Computed values

ZrPtS3Te (space group P3m1, No. 156) by HSE06+D3(BJ) → calculated band gap 0.29 eV
tetragonal SiS2 (space group I-42d), -4.5% uniaxial strain along [001], other dimensions held by HSEsol → calculated band gap 3.98 eV
Sb3AsO4F4 (space group P1, No. 1) by rev-vdW-DF2 → calculated band gap 3.06 eV
Lu3AlC (space group Pm-3m, No. 221), lattice fixed to that of Y3AlC by HSE → calculated band gap 0.00 eV
MgHg2S3 (space group P-3m1, No. 164) by PBEsol+D3(BJ) → calculated band gap 0.00 eV
AgPbPuCl6 (space group P42nm, No. 102) by HSE → calculated band gap 3.52 eV
Na2IrN (space group P-3m1, No. 164) by HSE → calculated band gap 0.00 eV
Cu2Mo2O7 (space group P-1) by PBE0-1/3 → calculated band gap 3.76 eV